compound & symmetry & functional & result \\
\hline
Na2VOF4 & C2/c & r2SCAN+U & average vibrational frequency of the sodium atoms 191 cm⁻¹; average vibrational frequency of the vanadium atoms 359 cm⁻¹; average vibrational frequency of the oxygen atoms 416 cm⁻¹; average vibrational frequency of the fluorine atoms 293 cm⁻¹ \\
Pb2Ge(SeO3)4 & P21/c, monoclinic & r2SCAN & average vibrational frequency of the lead atoms 75 cm⁻¹; average vibrational frequency of the germanium atoms 267 cm⁻¹; average vibrational frequency of the selenium atoms 253 cm⁻¹; average vibrational frequency of the oxygen atoms 431 cm⁻¹ \\
MnIr3 & Pm-3m, cubic & r2SCAN & average vibrational frequency of the manganese atoms 218 cm⁻¹; average vibrational frequency of the iridium atoms 129 cm⁻¹ \\
ZnS & P3m1, trigonal & r2SCAN & average vibrational frequency of the zinc atoms 151 cm⁻¹; average vibrational frequency of the sulfur atoms 278 cm⁻¹ \\